DFT results

r2SCAN meta-GGA run on MoPt2 [No. 63] finished: calculated band gap in the presence of spin-orbit coupling = 0.00 eV
HSE06 hybrid DFT run on BiMg7AlTe7 [R3m] finished: calculated band gap in the presence of spin-orbit coupling = 1.10 eV
HSE06 hybrid DFT run on La3SnS6 [Cmc21] finished: calculated band gap in the presence of spin-orbit coupling = 0.00 eV
r2SCAN meta-GGA run on MnNi4Sn [No. 12] finished: calculated band gap in the presence of spin-orbit coupling = 0.00 eV
r2SCAN meta-GGA run on BaSrAu2 [No. 123] finished: calculated band gap in the presence of spin-orbit coupling = 0.00 eV
r2SCAN meta-GGA run on Rh2AuSn [Fm-3m] finished: calculated band gap in the presence of spin-orbit coupling = 0.00 eV
r2SCAN meta-GGA run on La2Ni2Sn [No. 127] finished: calculated band gap in the presence of spin-orbit coupling = 0.00 eV
r²SCAN+rVV10 run on La6Bi3TeSe2 [No. 12] finished: calculated band gap in the presence of spin-orbit coupling = 0.00 eV
HSE06 hybrid DFT run on ZnTi0.125Ge0.875O3 [No. 148], random solid solution finished: calculated band gap in the presence of spin-orbit coupling = 4.58 eV, calculated Eg^dir = 4.84 eV, calculated band gap bowing parameter = -0.44 eV
r2SCAN meta-GGA run on TaNb2In [No. 123] finished: calculated band gap in the presence of spin-orbit coupling = 0.00 eV
r2SCAN meta-GGA run on MgIn4Sn4 [I4/mmm] finished: calculated band gap in the presence of spin-orbit coupling = 0.00 eV
HSE06 hybrid DFT run on SrZr0.75Hf0.25O3 [No. 62], random solid solution finished: calculated band gap in the presence of spin-orbit coupling = 5.51 eV, calculated Eg^dir = 5.53 eV
r²SCANh run on CuMg23Cd7GaO32 [No. 8] finished: calculated band gap in the presence of spin-orbit coupling = 0.91 eV, density = 4.10 g/cm³, energy relative to the most stable decomposition products = 125 meV atom⁻¹
r2SCAN meta-GGA run on Ca2Pt3Au4 [No. 69] finished: calculated band gap in the presence of spin-orbit coupling = 0.00 eV
r2SCAN meta-GGA run on Sc6MgSn [No. 123] finished: calculated band gap in the presence of spin-orbit coupling = 0.00 eV
r2SCAN meta-GGA run on Ni4Ge3Te [No. 25] finished: calculated band gap in the presence of spin-orbit coupling = 0.00 eV
r²SCAN+rVV10 run on Rb3Sc2ThTe6 [No. 12] finished: calculated band gap in the presence of spin-orbit coupling = 0.00 eV
HSE06 hybrid DFT run on Ba4TeSeI2 [No. 10] finished: calculated band gap in the presence of spin-orbit coupling = 0.00 eV
HSE06 hybrid DFT run on GaSb0.489As0.511 [No. 216], random solid solution finished: calculated band gap in the presence of spin-orbit coupling = 0.73 eV, calculated band gap bowing parameter = 1.12 eV
HSE06 hybrid DFT run on Mg0.714Zn0.286V2O6 [No. 12], random solid solution finished: calculated band gap in the presence of spin-orbit coupling = 4.04 eV, calculated Eg^dir = 4.07 eV, calculated band gap bowing parameter = 0.13 eV
r2SCAN meta-GGA run on LaPtIn2 [No. 63] finished: calculated band gap in the presence of spin-orbit coupling = 0.00 eV
r2SCAN meta-GGA run on YCuSn [No. 62] finished: calculated band gap in the presence of spin-orbit coupling = 0.00 eV
r2SCAN meta-GGA run on AgCu2IrCl8 [No. 2] finished: calculated band gap in the presence of spin-orbit coupling = 0.00 eV
r2SCAN meta-GGA run on Sc3PdAu2In3 [P-62m] finished: calculated band gap in the presence of spin-orbit coupling = 0.00 eV
HSE06 hybrid DFT run on Ge0.881Ti0.119O2 [No. 136], random solid solution finished: calculated band gap in the presence of spin-orbit coupling = 3.83 eV
r2SCAN meta-GGA run on SrGaSn3 [No. 12] finished: calculated band gap in the presence of spin-orbit coupling = 0.00 eV
r2SCAN meta-GGA run on Ta2Ge [No. 140] finished: calculated band gap in the presence of spin-orbit coupling = 0.00 eV; vs experiment: Ta2Ge (phase not stated): band gap = 0 eV (a metal, no gap)
HSE06 hybrid DFT run on Sc1.792Lu0.208O3 [Ia-3], random alloy finished: calculated band gap in the presence of spin-orbit coupling = 5.51 eV
r2SCAN meta-GGA run on Ra2Eu(BO3)2 [C2/m] finished: calculated band gap in the presence of spin-orbit coupling = 0.00 eV
r2SCAN meta-GGA run on Au2SbTe [No. 166] finished: calculated band gap in the presence of spin-orbit coupling = 0.00 eV
r2SCAN meta-GGA run on La3NiAu3 [Imm2] finished: calculated band gap in the presence of spin-orbit coupling = 0.00 eV
r2SCAN meta-GGA run on Pd6GeSb2 [No. 189] finished: calculated band gap in the presence of spin-orbit coupling = 0.00 eV